cubic NiAl(110)/monoclinic TaSb$_2$(10$\bar{1}$) interface by r2SCAN+rVV10 -> work of separation 1.42 J/m², shortest distance across 2.46 Å, contact potential -0.00904 eV
BaSrMgSb$_2$ in Cmc2$_1$, #36, for T = 300 K by r2SCAN+rVV10 -> frequency below which heat is carried in 100 nm grains (50%) 47 cm-1, frequency below which heat is carried in 100 nm grains (90%) 95 cm-1